First-principles data

| formula | space group | system | theory | remark | result |
|---|---|---|---|---|---|
| CdSnAs2(110) on ZrCoBi(110) | - | - | r2SCAN+rVV10 | - | work of interfacial separation 2.09 J/m²; shortest interatomic distance across the interface 2.32 Å; potential step due to the interface dipole 0.59 eV |
| LaFe4Sb12 (110) | No. 204 | terminated by half a layer of Sb, with Sb beneath | r2SCAN | - | E_vac − EF 4.8 eV |
| Ga2Si2O7 | No. 14 | - | r2SCAN | - | B0 130 GPa |
| Zr2Sn2SbTe | P4/nmm | (001) surface | r2SCAN | - | E_vac − EF 4.7 eV |
| HfFe4Ge6 (001) | No. 121 | 8.6 Å thin film | PBEsol | - | calculated E_gap 0.0 eV |
| AgHg2BS4 | No. 82 | - | r2SCAN | - | G-modulus 21 GPa; tensile modulus 57 GPa |
| VAu3Al | No. 2 | - | r2SCAN | - | electric field gradient Vzz at V -1.07 ×10²¹ V/m²; magnitude of the V quadrupole coupling constant 1.35 MHz; highest V NQR frequency 0.288 MHz; electric field gradient Vzz at Al 0.26 ×10²¹ V/m²; quadrupole asymmetry parameter for aluminum 0.30 |
| ZnMnO2 | No. 33 | - | r2SCAN+U and HSE06 | signs depend on the cell's orientation | piezoelectric stress constant (e15) 0.44 C/m2; piezoelectric stress constant (e24) 0.44 C/m2; piezoelectric stress constant (e31) 0.58 C/m2; piezoelectric stress constant (e32) 0.62 C/m2; piezoelectric stress constant (e33) -1.17 C/m2 |
| K6Si2O7 | No. 14 | - | r2SCAN | - | root mean square displacement (RMSD) of O along the crystallographic a axis at 298 K 0.133 Å; r.m.s. amplitude of vibration of oxygen parallel to the b axis at 298 K 0.121 Å; rms thermal displacement of O atoms parallel to c at 298 K 0.137 Å |
| Mo31O45(TeO3) | No. 146 | - | r2SCAN+U | - | formation energy per atom -1.9 eV per atom |
| LiVO2(TeO3) | P212121 | interstitial H | r2SCAN with HSE06 band edges | - | number of unpaired electrons per defect of charge +1 0.00; number of unpaired electrons per defect of charge 0 1 |
| LaYSi | I4/mmm | - | r2SCAN | metallic, and in good metals electrons carry most of the heat | K/G 1.61; longitudinal sound velocity 4.59 km s⁻¹; speed of sound (transverse waves) 2.68 km s⁻¹; Debye-averaged speed of sound 2.97 km s⁻¹; Debye temperature TD 290 K; κph,min 0.60 W/(m K) |
| ullmannite-type BiIrS | - | - | r2SCAN | - | single-crystal elastic constant C11 273 GPa; single-crystal elastic constant C12 69.8 GPa; single-crystal elastic constant C44 70.7 GPa |
| Y2Sc3InN6 | No. 10 | neutral nitrogen vacancy (next to 1 In, 3 Sc and 2 Y), vs. pure elements, 24 atoms/cell | r2SCAN | - | formation enthalpy 3.3 eV |
| Li4Ni2OF7 | Cm | - | r2SCAN+U shifted to the HSE06 gap | - | refractive index at 589 nm normal to the bc plane 1.50; real part of the refractive index for E ∥ c at 589 nm 1.54; index of refraction for b-polarized light (589 nm) 1.65 |
| TiNbP | No. 62 | - | r2SCAN | - | DOS(EF) 0.35 per eV per atom |